Simulation summary

Task: estimate the HSE06+D3(BJ) result for the neutral P_Hg defect in HgP2 (No. 164) (27-atom host supercell).
Answer: DOS within ~0.4 eV of EF 0.129 states/eV per atom

Q: What does PBEsol give for the neutral In_Sr defect (13-fold site) in Sr6AgIn (No. 12) (supercell size: 32 atoms, reference: pure elements)?
A: The E_f is 0.31 eV.

Q: What does r²SCAN give for Al5P4Sb (I-4)?
A: The density is 2.865 g/cc, the avg. NN distance rNN is 2.402 Å, the a-axis length is 8.865 Å, the lattice parameter c is 5.614 Å and the mean Al-site bond distance (CN = 4) is 2.433 Å.

Q: What does r2SCAN and r2SCAN+rVV10 give for BiScSe3 (No. 160)?
A: The largest ωLO among the polar modes is 279 cm⁻¹.

Q: What does r²SCAN give for RbTl(SO4)2 (No. 155)?
A: The slope of ω(P) for the highest-energy phonon is 11.3 cm-1/GPa, the mode Grüneisen parameter of the highest-frequency phonon is 0.21, the minimum phonon Gruneisen parameter with a low-frequency cutoff of 50 cm-1 is 0.03 and the modulus of volume elasticity is 24 GPa.

Task: estimate the r2SCAN+rVV10 result for Rb2CeSb2O6 (C2/m).
Answer: average Rb Bader charge 0.83 e, average Ce Bader charge 2.44 e, average Sb Bader charge 1.79 e and average O Bader charge -1.28 e

Task: estimate the r²SCAN result for AgP3O9 (C2221).
Answer: shear modulus of elasticity 30.1 GPa, Young's modulus (Y) 77.3 GPa, Poisson's ratio (μ) 0.28, density 3.60 g/cc, B 59.4 GPa and universal anisotropy index (5G_V/GR + KV/KR − 6) 1.9

Q: What does PBEsol give for VSn2 (No. 140)?
A: The heat of formation is -0.11 eV per atom.

Task: estimate the r2SCAN+rVV10 result for Ba3SnO(100)/MoP2(021).
Answer: W_sep 1.61 J/m^2, closest atomic contact across the interface 3.05 Å and work function of Ba3SnO minus that of MoP2 -2.16 eV

Task: estimate the DD-r2SCANH with spin-orbit coupling result for Ag2GaBSe4 (I-4).
Answer: theoretical energy gap 2.04 eV

Task: estimate the r²SCAN result for Mg2(SeO3)F2 (No. 62) (for T = 600 K).
Answer: median free path ℓ of the phonons that carry heat 13 nm, median speed of heat-carrying phonons 3.2 km s⁻¹ and median lifetime of the phonons responsible for heat conduction 3.5 ps

Task: estimate the r²SCAN result for Hf4AlC2S (No. 187) (remark: metallic, and in good metals electrons carry most of the heat).
Answer: electronic thermal conductivity from the Wiedemann–Franz law at 300 K 37 W/m·K, B/G 1.28, P-wave velocity VP 5.56 km s⁻¹, shear-wave speed cs 3.44 km s⁻¹, vm 3.79 km s⁻¹, θD 451 K and κL,min 1.1 W/m·K

Task: estimate the r2SCAN+rVV10 result for AgAl5Se8 (No. 111).
Answer: energy above the convex hull 14 meV per atom, cohesion energy 4.01 eV per atom and density 4.24 g/cc

Task: estimate the r2SCAN+rVV10 result for C20H26N4 (No. 2).
Answer: elastic modulus c24 0.4 GPa, elastic modulus c25 -0.3 GPa, elastic modulus c26 -2.7 GPa, elastic modulus c34 -0.3 GPa, elastic modulus c35 -2.5 GPa and elastic modulus c36 1.9 GPa

Task: estimate the r²SCAN result for Ni7SbAs2 (No. 139).
Answer: volume per atom 12.9 Å³/atom

Q: What does r2SCAN+rVV10 give for BN (P-6m2) (+2% uniaxial strain along [1-100]) (remark: doubtful)?
A: The effective mass of electrons is 0.73 m_e.